{"compound": "PtFe₂V", "space_group": "#123", "method": "DFT-r2SCAN", "nearest-neighbour Fe–Pt distance [angstrom]": 2.64, "nearest-neighbour V–Fe distance [angstrom]": 2.64}
{"compound": "PbS", "space_group": "Pm-3m", "method": "DFT-r2SCAN", "nearest-neighbour Pb–S distance [angstrom]": 3.15}
{"compound": "IrScSr₂O₆", "space_group": "#12", "method": "DFT-r2SCAN", "nearest-neighbour Ir–O distance [angstrom]": 1.95, "nearest-neighbour Sc–O distance [angstrom]": 2.07, "nearest-neighbour Sr–O distance [angstrom]": 2.56}
{"compound": "TiMoP", "space_group": "P-62m", "method": "DFT-r2SCAN", "nearest-neighbour Mo–P distance [angstrom]": 2.39, "nearest-neighbour Ti–P distance [angstrom]": 2.62}
{"compound": "GaZnF₆", "space_group": "#148", "method": "DFT-r2SCAN", "nearest-neighbour Ga–F distance [angstrom]": 1.89, "nearest-neighbour Zn–F distance [angstrom]": 1.94}
{"compound": "LiI", "space_group": "P63mc", "method": "r²SCAN+rVV10", "nearest-neighbour Li–I distance [angstrom]": 2.75}
{"compound": "GaCu₆Pd", "space_group": "#187", "method": "DFT-r2SCAN", "smallest copper–copper separation d_min [angstrom]": 2.53, "nearest-neighbour Cu–Ga distance [angstrom]": 2.59, "nearest-neighbour Pd–Cu distance [angstrom]": 2.59}
{"compound": "Rb2AuTaS4", "space_group": "Fddd", "method": "r²SCAN+rVV10", "nearest-neighbour Ta–S distance [angstrom]": 2.30, "nearest-neighbour Au–S distance [angstrom]": 2.50, "nearest-neighbour Rb–S distance [angstrom]": 3.39}
{"compound": "potassium tetrachlorochromate(II)", "space_group": "#139", "method": "r²SCAN+U+rVV10", "nearest-neighbour Cr–Cl distance [angstrom]": 2.43, "nearest-neighbour K–Cl distance [angstrom]": 3.06}
{"compound": "PdCaF₅", "space_group": "#15", "method": "DFT-r2SCAN", "nearest-neighbour Pd–F distance [angstrom]": 1.93, "nearest-neighbour Ca–F distance [angstrom]": 2.20}
{"compound": "HfBi", "space_group": "P213", "method": "DFT-r2SCAN", "nearest-neighbour Hf–Bi distance [angstrom]": 2.99}
{"compound": "Sr4N2BrCl", "space_group": "P2/m", "method": "DFT-r2SCAN", "nearest-neighbour Sr–N distance [angstrom]": 2.61, "nearest-neighbour Sr–Cl distance [angstrom]": 3.18, "nearest-neighbour Sr–Br distance [angstrom]": 3.20}
{"compound": "ZnRh₈Cr₂", "space_group": "#12", "method": "DFT-r2SCAN", "nearest-neighbour Cr–Rh distance [angstrom]": 2.60, "smallest rhodium–rhodium separation d_min [angstrom]": 2.64, "nearest-neighbour Rh–Zn distance [angstrom]": 2.68}
{"compound": "Ti₂Pu₂O₇", "space_group": "#12", "method": "DFT-r2SCAN", "nearest-neighbour Ti–O distance [angstrom]": 1.82, "nearest-neighbour Pu–O distance [angstrom]": 2.34}
{"compound": "C10H14Br2Ru", "space_group": "P-1", "method": "r²SCAN+rVV10", "nearest-neighbour C–H distance [angstrom]": 1.08, "smallest carbon–carbon separation d_min [angstrom]": 1.41, "nearest-neighbour Ru–C distance [angstrom]": 2.16, "nearest-neighbour Ru–Br distance [angstrom]": 2.53}
{"compound": "UK₃Cl₇", "space_group": "#8", "method": "r²SCAN+U", "nearest-neighbour U–Cl distance [angstrom]": 2.65, "nearest-neighbour K–Cl distance [angstrom]": 3.03}